Computed values

Sc3IrRuTl (space group I4/mmm) by HSE06 hybrid DFT => cell volume 445.6 Å³, number of formula units Z 4
AlBi4H4In3Rb4 (space group #156) by DFT (PBEsol) => cell volume 471.7 Å³, number of formula units Z 1
α-lanthanum disulfide (space group #14) by r2SCAN meta-GGA => cell volume 280.4 Å³, number of formula units Z 4
KAl2SbO6 (space group Cmcm) by r2SCAN meta-GGA => cell volume (40 atoms) 573.6 Å³, volume per atom 14.34 Å³